Crystal  Functional  Result
tetragonal SrNb<sub>4</sub>O<sub>6</sub>(001)/cubic HfO<sub>2</sub>(111) stack  r2SCAN+rVV10  minimum interfacial distance 2.07 Å; potential step due to the interface dipole -2.84 eV
cubic NiMnSb(100)/orthorhombic VB(010) stack  r2SCAN+rVV10  minimum interfacial distance 2.07 Å; contact potential difference Φ(NiMnSb) − Φ(VB) -0.0391 eV
tetragonal TaP(001)/TiSi<sub>2</sub>(111) [Fddd] stack  r2SCAN+rVV10  minimum interfacial distance 2.46 Å; contact potential difference Φ(TaP) − Φ(TiSi<sub>2</sub>) -0.0935 eV
P63/mmc Ti2AlN(0001) on Fd-3m ZnAl2O4(111)  r2SCAN+rVV10  minimum interfacial distance 2.07 Å
tetragonal InBi(001)/cubic ZnSe(100) stack  r2SCAN+rVV10  minimum interfacial distance 2.87 Å; potential step due to the interface dipole -0.49 eV
P-6m2 TaN(10-10) on P42/mnm GeO2(100)  r2SCAN+rVV10  minimum interfacial distance 2.05 Å; potential step due to the interface dipole -1.26 eV
tetragonal Sn(110)/tetragonal Si<sub>3</sub>Ge(210) [diamond structure (310)] stack  r2SCAN+rVV10  minimum interfacial distance 2.58 Å; potential step due to the interface dipole -0.517 eV
tetragonal In(101)/cubic BP(111)B stack, coincidence cell 2  r2SCAN+rVV10  minimum interfacial distance 2.63 Å
hexagonal WC(10-10)/tetragonal TaP(001) stack  r2SCAN+rVV10  minimum interfacial distance 2.03 Å
tetragonal CuAl<sub>2</sub>(110)/cubic C(100) stack  r2SCAN+rVV10  minimum interfacial distance 1.95 Å; potential step due to the interface dipole -1.25 eV
orthorhombic ScSi(010)/trigonal La<sub>2</sub>O<sub>3</sub>(01-11) stack  r2SCAN+rVV10  minimum interfacial distance 2.06 Å; potential step due to the interface dipole 1.37 eV
Pnnm CrB4(101) on Pnma BaCO3(101)  r2SCAN+rVV10  minimum interfacial distance 1.53 Å; potential step due to the interface dipole 2.39 eV
orthorhombic Cu<sub>3</sub>Sn(001)/cubic CsPbCl<sub>3</sub>(100) stack  r2SCAN+rVV10  minimum interfacial distance 2.53 Å; potential step due to the interface dipole 0.314 eV
hexagonal Zr(10-11)/tetragonal InGaSb<sub>2</sub>(100) [zincblende (110)] stack  r2SCAN+rVV10  minimum interfacial distance 2.70 Å; potential step due to the interface dipole -0.53 eV
cubic Au(111)/cubic IrSb<sub>3</sub>(110) stack  r2SCAN+rVV10  minimum interfacial distance 2.61 Å
tetragonal ZrO<sub>2</sub>(001)/cubic Bi<sub>4</sub>Si<sub>3</sub>O<sub>12</sub>(100) stack, coincidence cell 2  r2SCAN+rVV10  minimum interfacial distance 1.86 Å
cubic MgAu(110)/orthorhombic NdRhO<sub>3</sub>(001) stack  r2SCAN+rVV10  minimum interfacial distance 1.90 Å; potential step due to the interface dipole -0.241 eV
cubic Sc<sub>3</sub>InN(110)/tetragonal ZnGeAs<sub>2</sub>(110) stack  r2SCAN+rVV10  minimum interfacial distance 2.60 Å; potential step due to the interface dipole -1.86 eV
cubic VN(100)/tetragonal PdS(001) stack  r2SCAN+rVV10  minimum interfacial distance 2.21 Å; potential step due to the interface dipole -1.45 eV
rhombohedral Ti<sub>5</sub>Al<sub>2</sub>C<sub>3</sub>(0001)/cubic MgO(100) stack  r2SCAN+rVV10  minimum interfacial distance 2.10 Å; potential step due to the interface dipole 3.05 eV
Fm-3m LaBi(100) on R-3m CdCl2(0001)  r2SCAN+rVV10  minimum interfacial distance 3.35 Å; potential step due to the interface dipole -0.208 eV
cubic Al(100)/rhombohedral NaHoS<sub>2</sub>(10-14) stack  r2SCAN+rVV10  minimum interfacial distance 2.46 Å; potential step due to the interface dipole 1.05 eV
P-62m Pd2Ge(11-21) on R3m GeTe(11-20)  r2SCAN+rVV10  minimum interfacial distance 2.46 Å; potential step due to the interface dipole 0.12 eV
orthorhombic PtGe<sub>2</sub>(010)/monoclinic ZrO<sub>2</sub>(11-1) stack  r2SCAN+rVV10  minimum interfacial distance 1.85 Å; potential step due to the interface dipole 0.63 eV
cubic LaSe(100)/HfO<sub>2</sub>(001) [Pbca] stack  r2SCAN+rVV10  minimum interfacial distance 2.27 Å; potential step due to the interface dipole -1.65 eV
cubic YIr<sub>2</sub>(110)/cubic AlSb(110) stack  r2SCAN+rVV10  minimum interfacial distance 2.41 Å; potential step due to the interface dipole 0.18 eV
monoclinic LaNbO<sub>4</sub>(22-1)/cubic Si(111) stack  r2SCAN+rVV10  minimum interfacial distance 1.71 Å
Fm-3m TiN(100) on Pmn21 AgCd2GaS4(100)  r2SCAN+rVV10  minimum interfacial distance 2.48 Å; potential step due to the interface dipole -2.35 eV
orthorhombic Cu<sub>3</sub>Sn(100)/trigonal CaCd<sub>2</sub>Sb<sub>2</sub>(0001) stack  r2SCAN+rVV10  minimum interfacial distance 2.69 Å; potential step due to the interface dipole 0.62 eV
cubic LaMg(100)/hexagonal Sr<sub>3</sub>GaN<sub>3</sub>(0001) stack  r2SCAN+rVV10  minimum interfacial distance 2.27 Å; potential step due to the interface dipole 0.53 eV
tetragonal FeNi(001)/triclinic HfZrO<sub>4</sub>(001) [baddeleyite (001)] stack  r2SCAN+rVV10  minimum interfacial distance 1.98 Å; potential step due to the interface dipole 0.41 eV
P41212 SiO2(100) on F-43m AlSb(110)  r2SCAN+rVV10  minimum interfacial distance 1.72 Å